DFT results

With r²SCAN, we obtain for TaScC (Pmmn) a convex hull distance ΔE_hull of 6 meV/atom, a cohesion energy of 7.17 eV/atom, a Fermi-level density of states of 0.30 per eV per atom, a band-structure Sommerfeld coefficient γ_band of 2.16 mJ/(mol K²), a D_calc of 8.53 g/cm3 and a formation energy per atom including spin-orbit coupling of -0.636 eV/atom.

With r²SCAN, we obtain for RuCo5 (Amm2) a convex hull distance ΔE_hull of 125 meV/atom, a cohesion energy of 4.86 eV/atom, a Fermi-level density of states of 0.80 per eV per atom, a band-structure Sommerfeld coefficient γ_band of 11.28 mJ/(mol K²) and a D_calc of 9.72 g/cm3.

With r²SCAN, we obtain for BaAuSn3 (I4mm) a convex hull distance ΔE_hull of 0.0 meV/atom, a cohesion energy of 3.61 eV/atom, a Fermi-level density of states of 0.23 per eV per atom, a band-structure Sommerfeld coefficient γ_band of 2.75 mJ/(mol K²), a D_calc of 8.02 g/cm3 and a formation energy per atom including spin-orbit coupling of -0.567 eV/atom.

Calculations on PtRuY2 (P4/mmm) with r²SCAN yield a convex hull distance ΔE_hull of 32 meV/atom, a cohesion energy of 5.87 eV/atom, a Fermi-level density of states of 0.35 per eV per atom, a band-structure Sommerfeld coefficient γ_band of 3.32 mJ/(mol K²), a D_calc of 9.71 g/cm3 and a formation energy per atom including spin-orbit coupling of -0.803 eV/atom.

Calculations on Rh5HfSc2B2 (P4/mbm) with r²SCAN yield a convex hull distance ΔE_hull of 16 meV/atom, a cohesion energy of 6.34 eV/atom, a Fermi-level density of states of 0.19 per eV per atom, a band-structure Sommerfeld coefficient γ_band of 4.5 mJ/(mol K²), a D_calc of 9.58 g/cm3 and a formation energy per atom including spin-orbit coupling of -0.944 eV/atom.

Calculations on Ag4MgCa2Sr (R-3m) with r²SCAN yield a convex hull distance ΔE_hull of 69 meV/atom, a cohesion energy of 2.61 eV/atom, a Fermi-level density of states of 0.56 per eV per atom, a band-structure Sommerfeld coefficient γ_band of 10.48 mJ/(mol K²) and a D_calc of 5.19 g/cm3.

Calculations on Zn11PdSc (C2/m) with r²SCAN yield a convex hull distance ΔE_hull of 24 meV/atom, a cohesion energy of 2.11 eV/atom, a Fermi-level density of states of 0.36 per eV per atom, a band-structure Sommerfeld coefficient γ_band of 11.0 mJ/(mol K²) and a D_calc of 7.50 g/cm3.

Calculations on YZn2Ga2 (I4/mmm) with r²SCAN yield a convex hull distance ΔE_hull of 0.0 meV/atom, a cohesion energy of 3.07 eV/atom, a Fermi-level density of states of 0.21 per eV per atom, a band-structure Sommerfeld coefficient γ_band of 2.40 mJ/(mol K²) and a D_calc of 6.66 g/cm3.

Calculations on Ni5(PO4)2(P2O7)2 (P21/c) with r²SCAN+U yield a convex hull distance ΔE_hull of 103 meV/atom, a Fermi-level density of states of 0.25 per eV per atom, a band-structure Sommerfeld coefficient γ_band of 19.1 mJ/(mol K²) and a D_calc of 3.40 g/cm3.

Calculations on Pd3Y4 (R-3m) with r²SCAN yield a convex hull distance ΔE_hull of 73 meV/atom, a cohesion energy of 4.83 eV/atom, a Fermi-level density of states of 0.69 per eV per atom, a band-structure Sommerfeld coefficient γ_band of 11.34 mJ/(mol K²) and a D_calc of 6.67 g/cm3.

With r²SCAN, we obtain for Ca2Ag3F8 (C2/m) a convex hull distance ΔE_hull of 93 meV/atom, a cohesion energy of 4.06 eV/atom, a Fermi-level density of states of 0.53 per eV per atom, a band-structure Sommerfeld coefficient γ_band of 16.2 mJ/(mol K²) and a D_calc of 5.14 g/cm3.

With r²SCAN, we obtain for Al4Zn4La3 (Immm) a convex hull distance ΔE_hull of 35 meV/atom, a cohesion energy of 3.37 eV/atom, a Fermi-level density of states of 0.58 per eV per atom, a band-structure Sommerfeld coefficient γ_band of 15.1 mJ/(mol K²) and a D_calc of 5.32 g/cm3.